Computed values

According to r2SCAN meta-GGA, Fe2YGeC (Cmcm) (remark: metallic, and in good metals electrons carry most of the heat) has a Pugh's ratio B/G of 1.76, a longitudinal speed of sound of 5.98 km/s, a transverse speed of sound of 3.40 km/s, a Debye-averaged speed of sound of 3.78 km/s, a Debye temperature of 465 K and a minimum phonon thermal conductivity of 1.2 W/mK.